Simulation summary

Formula, Symmetry, System, Theory, Remark, Result
VTiC₂ (010), No. 59, -, r2SCAN meta-GGA, -, γ_surf 1.48 J/m²
PbKCsF₆, No. 156, -, HSE06+BSE, -, lowest direct exciton binding energy 2.953 eV; photon energy of the first optically allowed exciton resonance 3.460 eV; refractive index at λ = 589 nm from the Bethe–Salpeter equation 1.612
CuGdRbS₃, No. 63, -, r2SCAN+rVV10, -, Rb 4p orbital occupancy per atom 6.0; occupied Rb 4p band center relative to the Fermi level -10.34 eV; Gd 5d orbital occupancy per atom 1.9; Gd 4f orbital occupancy per atom 7.1; occupied Gd 4f band center relative to the Fermi level -4.07 eV; Cu 3d orbital occupancy per atom 9.5
In₂Ag₂TeSe₃, No. 5, holes, HSE06 + spin-orbit coupling, -, maximum S²σ/τ at room temperature 5.7 ×10¹⁰ W/(m K² s); maximum S²σ/τ at 600 K 19 ×10¹⁰ W/(m K² s); maximum S²σ/τ at 900 K 34 ×10¹⁰ W/(m K² s)
PdCu₂Se₃, No. 12, -, r2SCAN meta-GGA, -, average volume per atom 19.3 Å³ per atom
Lu16W7ReO47N, P1, -, r2SCANh, -, net spin moment 0.00 μ_B/atom
InY₈S₄, No. 87, -, r2SCAN+rVV10, -, Y 4d orbital occupancy per atom 2.1; occupied Y 4d band center relative to the Fermi level -2.16 eV; In 5s orbital occupancy per atom 1.2; occupied In 5s band center relative to the Fermi level -5.53 eV; In 5p orbital occupancy per atom 2.5; occupied In 5p band center relative to the Fermi level -1.71 eV
Co₂FeMn (110), No. 123, -, r2SCAN meta-GGA, -, γ_surf 2.55 J/m²
OsTiLi₂O₆, No. 146, -, r2SCAN meta-GGA, -, N(E_F) including spin-orbit coupling 0.31 per eV per atom; cohesion energy calculated with SO coupling 5.40 eV/atom
Ni₈Nb, No. 139, (100) in-plane biaxial strain of +0.75%, DFT (PBEsol), -, average volume per atom 11.1 Å³ per atom
a-N₅₇.₁₄Si₄₂.₈₆, -, "Br interstitial (Brᵢ), mean across sites", HSE06 hybrid DFT, this method missed its lab check in oxides; a learned potential made the glass; only 3 of 6 sites gave a value, "vertical charge transition level above the VBM, charge 0 to +1 -0.03 eV; E_CBM − ε_vert(0→+1) 4.30 eV"
Sn₃Bi₂S₆, No. 12, -, r2SCAN+rVV10, -, average Bader charge of Bi 1.32 e; average Bader charge of Sn 1.08 e; average Bader charge of S -0.98 e
GaPt₃Ca₂Ge₄, No. 115, -, r2SCAN meta-GGA, -, average Bader charge of Ca 1.44 e; average Bader charge of Pt -1.23 e; average Bader charge of Ga 0.25 e; average Bader charge of Ge 0.14 e
UBiO₄ (10-11), No. 166, -, r2SCAN meta-GGA, -, γ_surf 0.76 J/m²
Ta3NiB7, Cmcm, -, r2SCAN meta-GGA, -, ω_p 3.92 eV; root-mean-square Fermi velocity 4.25 ×10⁵ m/s; ρλ 14.3 ×10⁻¹⁶ Ω m²; minimum unscreened plasma frequency 3.63 eV; maximum plasma energy ħω_p 4.17 eV; resistivity × MFP along the best axis 12.6 ×10⁻¹⁶ Ω m²
AlY₃C₃, No. 51, -, r2SCAN + spin-orbit coupling, "The undoped crystal's own electrons and holes change the coefficient by 10 μV/K or more up to 10²¹ per cm³ at 300 K, up to 10²¹ at 600 K and up to 10²¹ at 900 K, and the second set's often at heavier doping and lower temperature too. Those values, of which some even have their sign reversed, hang on the overlap, and on giving electrons and holes the same relaxation time. r2SCAN can close a real gap. HSE06 gives these bands no gap", intrinsic electrical conductivity in the a direction divided by the relaxation time at room temperature 260 ×10¹⁸ per Ω m s; intrinsic electrical conductivity in the a direction divided by the relaxation time at 600 K 250 ×10¹⁸ per Ω m s; intrinsic electrical conductivity in the a direction divided by the relaxation time at 900 K 250 ×10¹⁸ per Ω m s; ratio of b-axis electrical conductivity to relaxation time at room temperature without doping 290 ×10¹⁸ per Ω m s; ratio of b-axis electrical conductivity to relaxation time at 600 K without doping 290 ×10¹⁸ per Ω m s; ratio of b-axis electrical conductivity to relaxation time at 900 K without doping 280 ×10¹⁸ per Ω m s